First-principles data

We ran r²SCAN on K2Mo3O10 (space group C2/c) and found that its magnetic moment per atom is 0.0 Bohr magnetons per atom.
We ran r2SCAN+SOC on Hf2WAl3 (space group R-3m) (+1.5% uniaxial strain along [0001]) and found that its cell volume per atom is 18 Å^3/atom.
When Cu4Au3 (space group Fmmm, No. 69) is calculated with PET-MAD-S 1.6 (machine-learned potential), the cell volume per atom is 14 Å^3/atom.
When CaMnSiO4 (space group Pnma) (at 300 K) is calculated with r2SCAN+U, the κL ∥ a (within one 100 nm grain) is 2.4 W m⁻¹ K⁻¹, the lattice thermal conductivity along the b axis within a single 100 nm grain is 3.7 W m⁻¹ K⁻¹ and the κL along c in a single 100 nm grain is 3.9 W m⁻¹ K⁻¹.
We ran r²SCAN on Sc3BiN (space group Cmcm) and found that its B0 is 89 GPa.
When MoZrO5 (space group P-1, No. 2) is calculated with r2SCAN+rVV10, the cell volume per atom is 14 Å^3/atom.
We ran r²SCAN on PbHg4Ce (space group P6/mmm, No. 191) and found that its magnetic moment per atom is 0.2 Bohr magnetons per atom.
We ran r²SCAN on ScAu2O4 (space group C2/c, No. 15) and found that its cell volume per atom is 12 Å^3/atom.
When conduction electrons in SrPS4 (space group P-1, No. 2) is calculated with r2SCAN+SOC, the S at carrier concentration 1e+18 cm⁻³ and T = 600 K is -741 uV/K, the S at carrier concentration 1e+19 cm⁻³ and T = 600 K is -542 uV/K, the S at carrier concentration 1e+20 cm⁻³ and T = 600 K is -344 uV/K and the S at carrier concentration 1e+21 cm⁻³ and T = 600 K is -141 uV/K.
We ran HSE06 on PuInPbCl6 (space group P-31c, No. 163) and found that its calculated minimum direct band gap is 3.11 eV.
We ran PET-OMAD-S (machine-learned potential) on CuTaNbSb3 (space group I212121) and found that its ΔEf is -0.2 eV/atom.
We ran r²SCAN on Fe2Y3Ge7 (space group Cmmm, No. 65) and found that its electric field gradient (EFG) Vzz at iron nuclei is 1.05 ×10²¹ V/m² and its (Vxx − Vyy)/Vzz at the Fe site is 0.20.
When Ca2Ni4As3P (space group P-4m2) is calculated with r²SCAN, the L* is 73, the CIELAB red-green coordinate a* is 4, the color parameter b* is 16 and the CIE 1976 a,b chroma is 16.
When elpasolite cesium silver indium chloride is calculated with r2SCAN+rVV10 and r2SCAN, the αe is 2.29, the polaron binding energy E_pol (electron) is 51 meV, the conduction-band polaron mass is 0.46 m_e, the Frohlich coupling strength for holes is 4.62 and the binding energy of the hole polaron is 106 meV.
We ran HSE06 on ThCeO4 (space group I41/amd, No. 141) and found that its calculated minimum direct band gap is 3.62 eV, its density is 8.76 g/cm3 and its E_hull (compound itself excluded from the hull) is 10 meV/atom.
We ran r²SCAN on Mn5WTa4 (space group P4/mmm, No. 123) and found that its average volume of tantalum atoms by Bader partitioning is 14.3 Å³, its average volume of tungsten atoms by Bader partitioning is 16.0 Å³ and its average volume of manganese atoms by Bader partitioning is 13.2 Å³.
We ran HSE06 on Au4LaSb (space group F-43m, No. 216) and found that its calculated band gap is 0.0 eV.
We ran r²SCAN on HfNiAs (space group P-6m2) and found that its shortest Ni–As bond length is 2.24 Å and its shortest Hf–Ni bond length is 2.87 Å.
When Ni4PdTi (space group F-43m, No. 216) (ε_[001] = -2.4%, uniaxial) is calculated with r²SCAN, the density is 9.086 g/cm3, the mean nearest-neighbour (NN) spacing is 2.435 Å, the shortest Ti–neighbor distance in the first coordination shell is 2.681 Å, the longest center-to-vertex distance in the Ti coordination polyhedron is 2.848 Å and the strain averaged over the two transverse directions is 0.787 %.
We ran r²SCAN on CeSi5 (space group Immm) and found that its real part ε1 of the complex permittivity for 633 nm light is -3.8 and its imaginary permittivity ε″ at 633 nm is 30.
When Ag2RhMg8 (space group C2/m, No. 12) is calculated with r²SCAN, the L* is 87, the CIELAB red-green coordinate a* is -3, the color parameter b* is -1 and the CIE 1976 a,b chroma is 4.
When the Ca-B pair (Ca_Al–B_Al) in wurtzite aluminum nitride is calculated with r²SCAN, the lowest energy found at a separation of 4.37 Å relative to the nearest-neighbor pair (charge state -1) is 0.42 eV.
When SrN3Cl (space group P21/m, No. 11) is calculated with PBEsol, the conduction-band effective mass is 1.12 m_e.
We ran HSE06 on ordered Rb3AuBr0.5Cl1.5 (space group C2/m, No. 12) and found that its calculated band gap is 3.6 eV.
When RhGd2LiO6 (space group P21/c, No. 14) is calculated with r²SCAN, the magnetic moment per atom is 1.2 Bohr magnetons per atom.
We ran r²SCAN on SnIrMgCa (space group Cmc21, No. 36) and found that its shortest Mg–Ir bond length is 2.70 Å, its shortest Ir–Sn bond length is 2.72 Å and its shortest Ca–Ir bond length is 2.89 Å.
We ran r2SCAN with HSE06 band edges on a native O interstitial in silver zinc phosphate (AgZnPO4) (space group P21/c, No. 14) (at the allowed chemical potentials that minimize its formation energy) and found that its formation energy in the +1 charge state with the Fermi level at the valence band maximum is 2.12 eV, its formation energy in the 0 charge state with the Fermi level at the valence band maximum is 2.79 eV, its formation energy in the -1 charge state with the Fermi level at the valence band maximum is 4.61 eV and its formation energy in the -2 charge state with the Fermi level at the valence band maximum is 7.48 eV.
We ran r²SCAN on SnV5 (space group Cmmm, No. 65) and found that its ΔEf is -0.1 eV/atom.
We ran r2SCAN+U on Sr2FeNbO6 (space group Fm-3m) and found that its DOS effective mass md* of the conduction band is 4.6 m_e, its NC (300 K) is 2.4e+20 cm⁻³, its energy distance to the next-lowest conduction band with the same spin orientation is 0.00 eV, its effective mass of holes is 1.3 m_e, its hole density-of-states effective mass is 4.2 m_e and its effective density of states for holes at T = 300 K is 2.1e+20 cm⁻³.
Measurements on NaAsS2 (P21/c) find a density of 2.86 g/cm³ (monoclinic, directly measured density). When NaAsS2 (space group P21/c) is calculated with r²SCAN, the modulus of elasticity in shear is 9.6 GPa, the tensile modulus is 24.8 GPa, the Poisson's ratio is 0.29, the density is 2.84 g/cm3, the bulk modulus B is 17.7 GPa and the universal anisotropy index A^U is 2.5.
We ran r²SCAN on Ni4Ba3As4 (space group Pmmm, No. 47) and found that its barium 5d density of states at the Fermi energy per eV per barium atom is 0.22, its nickel 3d density of states at the Fermi energy per eV per nickel atom is 0.68, its arsenic 4s density of states at the Fermi energy per eV per arsenic atom is 0.017 and its arsenic 4p density of states at the Fermi energy per eV per arsenic atom is 0.36.
We ran r²SCAN on the (100) face of CuAgLa2 (space group Pmn21, No. 31) (d_slab = 7.0 Å) and found that its mean nearest-neighbour (NN) spacing is 2.956 Å, its z_max − z_min of the slab's atomic positions is 4.732 Å and its min. internuclear distance is 2.755 Å.